First-principles data

Compound; Symmetry; Functional; Remark; Result
Li5CeTe4; No. 71; HSE06; -; calculated least direct gap 2.23 eV
Ca2MnPuO6; No. 148; r2SCAN+U; -; "calculated least direct gap 0.79 eV; calculated band gap with spin-orbit coupling 0.64 eV"
Li2BeSiS4; Pc; HSE06; -; calculated least direct gap 4.81 eV
Tl3Er2ScTe6; No. 12; HSE06; 4f levels left out; calculated least direct gap 1.32 eV